## ScTaO4 (I41/a)
r²SCAN results
unit cell volume: 260.9 Å³
number of atoms in the cell: 24
volume per atom: 10.87 Å³